Calculated properties

compound, space group, case, method, remark, result
orthorhombic LaZrCu₁₀, "Pmmm, #47", -, r2SCAN meta-GGA, -, E_f -0.10 eV atom⁻¹
tetragonal Ca₂NiAu₃Ga₄, "P4̄m2, #115", -, PBEsol+DMFT, -, largest lasting magnetic moment of any d shell in the paramagnetic regime 0.094 Bohr magnetons; max. instantaneous d moment 0.966 Bohr magnetons; quasiparticle mass enhancement 1.090
orthorhombic V₆MoRu₅, "Cmmm, #65", -, r2SCAN meta-GGA, -, ħω_p 4.93 eV; rms band velocity at the Fermi level 3.75 ×10⁵ m/s; resistivity–mean free path product (ρλ) 8.37 ×10⁻¹⁶ Ω m²; min. plasma freq. 4.72 eV; maximum Drude plasma frequency 5.06 eV; figure of merit ρλ along the optimal transport axis 7.95 ×10⁻¹⁶ Ω m²
Rb3LaCe2Te6, C2/m, -, r2SCAN+rVV10, -, Ce 4f orbital occupancy per atom 1.2; mean energy of the filled cerium 4f states measured from the valence band edge -0.15 eV; Te 5s orbital occupancy per atom 1.7; mean energy of the filled tellurium 5s states measured from the valence band edge -10.33 eV; Te 5p orbital occupancy per atom 4.8; mean energy of the filled tellurium 5p states measured from the valence band edge -1.97 eV
Ti4SiGe3, Cm, -, PET-MAD-S 1.6 (machine-learned potential), -, v_t (polycrystal) 3.494 km/s; θ_D^el 461.6 K
orthorhombic Sc₄Ga₃Sn, "Imm2, #44", -, r2SCAN meta-GGA, -, B_0 81 GPa
monoclinic YMgAg₄, "C2/m, #12", -, r2SCAN meta-GGA, -, reflectance at a wavelength of 450 nm 50 %; reflectance at a wavelength of 550 nm 53 %; reflectance at a wavelength of 633 nm 61 %; reflectance at a wavelength of 650 nm 62 %
orthorhombic lead bromide iodide (PbIBr), "Pnma, #62", Va_I defect, r2SCAN+rVV10 with HSE06 band edges, further charges may be stable, ε(1+/0) − E_v 2.40 eV; E_c − ε(1+/0) 0.86 eV; ε(0/1-) − E_v 2.52 eV; E_c − ε(0/1-) 0.74 eV